DFT results

TaGe in P63/mmc
functional: DFT (PBEsol)
volume of the conventional unit cell: 86.25 Å³
number of atoms in the cell: 4

YPd2Ga3 in No. 191
functional: DFT (r2SCAN)
unit cell volume (Z = 1): 103.6 Å³

Cs3ZnP2H in No. 8
functional: DFT (r2SCAN)
cell volume (14 atoms): 573.7 Å³
volume per atom: 40.98 Å³

FeCoPd2 in No. 216
functional: DFT (PBE)
cell volume V (16 atoms): 221.3 Å³
volume per atom: 13.83 Å³

NaAgHfF6 in No. 174
functional: DFT (r2SCAN)
cell volume: 106.0 Å³
number of atoms in the cell: 9

CuBO2 in No. 122
functional: r²SCAN+D3(BJ)-ATM
unit cell volume: 127.5 Å³
number of atoms in the cell: 16
volume per atom: 7.970 Å³

Mg3AuZn2 in No. 123
functional: DFT (PBEsol)
conventional cell volume (Z = 1): 103.6 Å³
volume per atom: 17.27 Å³

karrooite (MgTi2O5) in Cmcm
functional: r²SCAN+U
volume of the unit cell: 364.5 Å³
number of atoms in the cell: 32
volume per atom: 11.39 Å³

Pd4Ag3Au in No. 166
functional: HISS
unit cell volume (hexagonal axes): 388.5 Å³
number of atoms in the cell: 24

CaHgOBr2 in No. 11
functional: r²SCAN+rVV10
cell volume (10 atoms): 246.3 Å³

MgV2O2F8 in C2/m
functional: PET-MAD-S 1.6+D3(BJ) (machine-learned potential)
cell volume V (26 atoms): 362.2 Å³

Ca3AgGa2 in No. 123
functional: GAM
cell volume (Z = 1): 158.7 Å³
volume per atom: 26.45 Å³

AsGa2AlN4 in P-42m
functional: DFT (PBE)
unit cell volume: 99.84 Å³
number of atoms in the cell: 8

MnFe5Ni4 in Pmmm
functional: DFT (PBEsol)
remark: doubtful
cell volume (Z = 1): 106.8 Å³
volume per atom: 10.68 Å³

CdZnS2 in No. 160
functional: optB88-vdW
volume of the unit cell (hexagonal axes, 24 atoms): 549.2 Å³

Hf2N2O in No. 139
functional: DFT (PBEsol)
remark: doubtful: two programs disagree under PBEsol
unit cell volume: 172.3 Å³
number of atoms in the cell: 10

AgGaS2O8 in No. 12
functional: hybrid DFT (HSE06)
cell volume V: 313.7 Å³
number of atoms in the cell: 24
volume per atom: 13.07 Å³

Ba2Hg(BO3)2 in Pbca
functional: r²SCAN0
conventional cell volume (44 atoms): 765.6 Å³
volume per atom: 17.40 Å³

Ca2ZnCdAs2 in No. 10
functional: MACE-MPA-0 (machine-learned potential)
unit cell volume: 298.8 Å³
number of formula units Z: 2
volume per atom: 24.90 Å³

Zr2WTi3 in R-3m
functional: r²SCAN+rVV10+SOC
unit cell volume (hexagonal axes, 18 atoms): 338.5 Å³
volume per atom: 18.81 Å³

Sn3CdO4 in No. 99
functional: r²SCAN+rVV10
volume of the unit cell: 138.3 Å³
number of atoms in the cell: 8
volume per atom: 17.29 Å³

TiCo in R-3m
functional: DFT (PBE)
volume of the unit cell (hexagonal axes): 81.45 Å³
number of formula units Z: 3

Mg2CdZnS4 in No. 121
functional: r²SCAN+rVV10
unit cell volume: 355.0 Å³
number of formula units Z: 2

CoNi2CuSi4 in No. 166
functional: DFT (PBEsol)
conventional cell volume (hexagonal axes): 292.8 Å³
number of formula units Z: 3